Computed values

| crystal | symmetry | case | observed | theory | remark | result |
|---|---|---|---|---|---|---|
| Cl2OOs | #71 | - | - | r²SCAN+D3(BJ) | - | calculated band gap 0.0 eV |
| C14H11CsO4 | #15 | - | - | r²SCAN+rVV10 shifted to the HSE06 gap | - | nb(589 nm) 1.67; index of refraction at 589 nm almost perpendicular to the ab-plane 1.71; n (λ = 589 nm, E at 10° to a) 1.91 |
| Ni2RhTa | #139 | - | - | rMS-RPBEl | doubtful: the average over energy may be far from the value at the Fermi level itself, and can even change the other way | density of states within about 0.2 eV of the Fermi energy 0.837 states/eV per atom |
| Mg3In4 | I4/mmm | - | - | r²SCAN | - | optical reflectivity R at 450 nm 88 %; optical reflectivity R at 550 nm 88 %; optical reflectivity R at 633 nm 87 %; optical reflectivity R at 650 nm 87 % |
| AlGaSb2 | #25 | - | - | r²SCAN+D4 | doubtful | effective mass of electrons 0.15 mₑ |
| single-layer PtSe2 contacted by Pt(110) | - | - | - | r²SCAN+rVV10 | - | unrelaxed work of separation W_sep 1.769 J m⁻²; monolayer–substrate separation 2.167 Å; work function Φ of the contact 5.388 eV; sheet-induced vacuum level shift -0.294 eV |
| Ag5In4 | #2 | - | - | r²SCAN | - | partial DOS of Ag 4d states at EF per eV and Ag atom 0.055; partial DOS of In 5s states at EF per eV and In atom 0.13; partial DOS of In 5p states at EF per eV and In atom 0.38 |
| AlMg2Rh4Si | #123 | - | - | r²SCAN | - | CIE 1976 lightness 77; CIELAB a* 0.00; CIELAB b* (+ yellow, − blue) 2; C*ab 2 |
| MgO4Te | #14 | at 600 kelvin | - | r²SCAN | - | frequency ω at which the normalized cumulative κL reaches 50% 101 cm-1; frequency ω at which the normalized cumulative κL reaches 90% 246 cm-1 |
| RuSb2Zr5 | #140 | - | - | r²SCAN | - | imaginary dielectric function ε2 (interband only) at 3 eV 15; imaginary dielectric function ε2 (interband only) at 5 eV 11 |
| antifluorite K2Se | Fm-3m | - | formation enthalpy = -395 kJ/mol (298 K) | RPBE | - | ΔHf -1.1 eV/atom |
| CoGeNa2O4 | #31 | start: HSE06 | - | G₀W₀@HSE06 | - | HSE06+G0W0 band gap 4.13 eV; minimum spin-conserving direct band gap (HSE06+G0W0) 4.13 eV; splitting between majority- and minority-spin conduction band edges in HSE06-based G0W0 0.00 eV; valence band edge spin splitting (HSE06+G0W0) 0.00 eV |
| AgCaScTe3 | #12 | - | - | r²SCAN+rVV10 | - | energy spacing of the two uppermost valence bands 0.27 eV |
| AsBiIr2Ti2 | #6 | carbon replacing arsenic, on the 1a site, fractional coordinates 0.99, 0, 0.51 | - | r²SCAN with HSE06 band edges | further charges may be stable | zero-phonon transition energy for electron capture by the q = 0 defect 0.93 eV; relaxation energy for electron capture in charge state 0 0.33 eV; mean phonon energy of the q → q − 1 electron-capture transition with q = 0 21 meV; lower bound on the Huang–Rhys factor S for electron capture in charge state 0 15.8; classical nonradiative multiphonon (NMP) barrier for electron capture in charge state 0 0.27 eV; emission peak energy for radiative electron capture in charge state 0 0.60 eV |
| SmTl (110) | #221 | 8.2 Å thick layer | - | GGA-PBEsol | - | calculated band gap 0.0 eV |
| CuNi2Pt | #119 | - | - | r²SCAN | - | number of 3d electrons per nickel atom in filled states 8.8; normalized first moment of the occupied Ni 3d projected density of states about EF -2.02 eV; number of 5d electrons per platinum atom in filled states 9.1; normalized first moment of the occupied Pt 5d projected density of states about EF -3.75 eV; number of 3d electrons per copper atom in filled states 9.7; normalized first moment of the occupied Cu 3d projected density of states about EF -2.81 eV |
| BNiRu2Y | #123 | - | - | r²SCAN | - | main component Vzz of the EFG tensor at Y -1.29 ×10²¹ V/m²; Y-site field-gradient asymmetry parameter 0.00; main component Vzz of the EFG tensor at Ni 1.07 ×10²¹ V/m²; Ni-site field-gradient asymmetry parameter 0.00; absolute value of eQV_zz/h at the nickel nucleus 4.21 MHz; frequency of the uppermost Ni NQR line 2.10 MHz |
| CGaHf2 (0001) | #194 | top layer Hf, then C | - | r²SCAN | - | electron work function 4.7 eV |
| Hf2Pt2GaSb | I-42d | electrons | - | HSE06 + SOC | - | S at carrier concentration 1e+18 cm⁻³ and T = 900 K -687 μV/K; S at carrier concentration 1e+19 cm⁻³ and T = 900 K -506 μV/K; S at carrier concentration 1e+20 cm⁻³ and T = 900 K -311 μV/K; S at carrier concentration 1e+21 cm⁻³ and T = 900 K -137 μV/K |
| CaSc3Pd4 | R-3m | - | - | r²SCAN | - | CIE 1976 lightness 75; CIELAB a* 4; CIELAB b* (+ yellow, − blue) 12; C*ab 13 |
| Sr2FeGaO5 | Cmc21 | - | - | r²SCAN+U | - | bulk modulus B 102 GPa |
| Co2F6Fe | #12 | - | - | r²SCAN+U shifted to the HSE06 gap | - | index of refraction along c at a wavelength of 589 nm 1.55; nb(589 nm) 1.58; refractive index along the a axis at 589 nm 1.59 |
| F6Fe2Zn | #136 | at 300 kelvin | - | r²SCAN+U | - | phonon thermal conductivity in the a direction inside one 100 nm grain 5.0 W m-1 K-1; κL ∥ b (within one 100 nm grain) 5.0 W m-1 K-1; κL ∥ c (within one 100 nm grain) 6.1 W m-1 K-1 |
| Ga4O8Si | #12 | nitrogen replacing oxygen, lattice site 4i, frac. coords [0.35, 0, 0.54] | - | r²SCAN with HSE06 band edges | - | free-to-bound emission linewidth at 300 K (electron capture in charge state 0) 0.73 eV |
| F8Ge2Sn | #12 | - | - | r²SCAN+rVV10 | elastically unstable | D_calc 4.25 g cm⁻³ |
| I-42d MgSiAs2(101) on I-42d AgAlS2(101), fit 3 | - | - | - | HSE | this method missed its lab check | VBM of MgSiAs2 relative to AgAlS2 0.54 eV; CBM of MgSiAs2 relative to AgAlS2 -0.90 eV |
| LaMnOSe2 | C2/m | - | - | r²SCAN | - | D_calc 6.25 g cm⁻³ |
| CoCr3Ta2 | #166 | - | - | r²SCAN | - | avg. Bader vol. (Ta) 15.2 Å3; avg. Bader vol. (Cr) 12.3 Å3; avg. Bader vol. (Co) 13.6 Å3 |
| AsPV | #12 | - | - | r²SCAN | - | avg. Bader vol. (V) 9.3 Å3; avg. Bader vol. (As) 18.2 Å3; avg. Bader vol. (P) 16.6 Å3 |
| AgCoO2 | P63/mmc | at 600 K | - | r²SCAN+U | - | force from third-order IFCs as % of that from second-order IFCs at classical thermal displacements 19; percentage share of four-phonon interactions in the scattering of heat-conducting phonons 13; percentage of κ_lat carried by phonon coherences 3 |
| alpha-N | Pa-3 | at 2 GPa | - | vdW-DF-cx | doubtful: the result may have an error that comes from the set-up or the analysis | lowest ω_opt(Γ) (< 0 if imaginary) 72.65 cm-1 |
| DyCu4Al8 | I4/mmm | - | - | r²SCAN | - | bulk modulus B 115 GPa |